Simulation summary

BaGeTe3 (C2/m, monoclinic)
functional: r2SCAN+rVV10
convex hull distance ΔE_hull: 98 meV per atom
cohesive energy of the solid: 3.59 eV per atom
crystallographic density D_x: 5.45 g/cc
energy of formation including the spin-orbit interaction: -0.824 eV per atom

Pu2NaRb3O9 (P-3m1, trigonal)
functional: DFT (r2SCAN)
convex hull distance ΔE_hull: 48 meV per atom
cohesive energy of the solid: 4.65 eV per atom
crystallographic density D_x: 6.29 g/cc
energy of formation including the spin-orbit interaction: -2.366 eV per atom

InCsCl4 (I41/a, tetragonal)
functional: r2SCAN+rVV10
convex hull distance ΔE_hull: 64 meV per atom
cohesive energy of the solid: 3.22 eV per atom
crystallographic density D_x: 3.12 g/cc

half-Heusler BiNiHo
functional: DFT (r2SCAN)
remark: 4f levels left out
convex hull distance ΔE_hull: 0.0 meV per atom
crystallographic density D_x: 10.92 g/cc
energy of formation including the spin-orbit interaction: -0.738 eV per atom

BaCa5Te6 (C2/m)
functional: r2SCAN+rVV10
convex hull distance ΔE_hull: 25 meV per atom
cohesive energy of the solid: 4.29 eV per atom
crystallographic density D_x: 4.51 g/cc
energy of formation including the spin-orbit interaction: -1.924 eV per atom

InCoF5 (C2/c, monoclinic)
functional: r2SCAN+U
convex hull distance ΔE_hull: 32 meV per atom
crystallographic density D_x: 4.68 g/cc

Ac2TiVS6 (P21/c)
functional: DFT (r2SCAN)
convex hull distance ΔE_hull: 0.0 meV per atom
cohesive energy of the solid: 5.43 eV per atom
crystallographic density D_x: 5.60 g/cc
energy of formation including the spin-orbit interaction: -2.011 eV per atom

URb2GeTe4 (P2/m, monoclinic)
functional: r2SCAN+rVV10
convex hull distance ΔE_hull: 50 meV per atom
cohesive energy of the solid: 3.62 eV per atom
crystallographic density D_x: 5.65 g/cc
energy of formation including the spin-orbit interaction: -0.899 eV per atom

PuPbK2S4 (P2/m, monoclinic)
functional: r2SCAN+rVV10
convex hull distance ΔE_hull: 0.0 meV per atom
cohesive energy of the solid: 4.09 eV per atom
crystallographic density D_x: 5.04 g/cc
energy of formation including the spin-orbit interaction: -1.447 eV per atom

tetragonal Na3SbS4 (P-421c, tetragonal)
functional: DFT (r2SCAN)
convex hull distance ΔE_hull: 0.0 meV per atom
cohesive energy of the solid: 3.14 eV per atom
crystallographic density D_x: 2.84 g/cc
energy of formation including the spin-orbit interaction: -0.938 eV per atom

C7H7ClN2S (P-1)
functional: r2SCAN+rVV10
convex hull distance ΔE_hull: 237 meV per atom
cohesive energy of the solid: 4.77 eV per atom
crystallographic density D_x: 1.55 g/cc

AuI3 (P-1, triclinic)
functional: r2SCAN+rVV10
convex hull distance ΔE_hull: 7 meV per atom
cohesive energy of the solid: 2.09 eV per atom
crystallographic density D_x: 6.40 g/cc
energy of formation including the spin-orbit interaction: -0.036 eV per atom

Sr(OH)2·H2O (Pmc21)
functional: r2SCAN+rVV10
convex hull distance ΔE_hull: 0.0 meV per atom
cohesive energy of the solid: 4.16 eV per atom
crystallographic density D_x: 3.16 g/cc

FeTi3P6O24 (R3, rhombohedral)
functional: r2SCAN+U
convex hull distance ΔE_hull: 90 meV per atom
crystallographic density D_x: 2.77 g/cc

KPF6 (Fm-3m, cubic)
functional: DFT (r2SCAN)
convex hull distance ΔE_hull: 32 meV per atom
cohesive energy of the solid: 4.18 eV per atom
crystallographic density D_x: 1.99 g/cc
experiment: KPF6 (phase not stated): density 2.55 g/cm³ (298 K)

C17H21BrO (P21, monoclinic)
functional: r2SCAN+rVV10
convex hull distance ΔE_hull: 135 meV per atom
cohesive energy of the solid: 4.72 eV per atom
crystallographic density D_x: 1.49 g/cc